With DFT-r2SCAN, we obtain for tetragonal ZrCu₄Ge₂ in P4₂/mnm a mean Bader effective charge Q_B of Zr of 1.59 e, a mean Bader effective charge Q_B of Cu of -0.08 e and a mean Bader effective charge Q_B of Ge of -0.64 e.
With DFT-r2SCAN, we obtain for Y5Ni2Zn in I4/mcm a magnitude of C_Q(Zn) of 0.827 MHz and a highest zero-field quadrupole resonance frequency of the Zn nuclei of 0.248 MHz.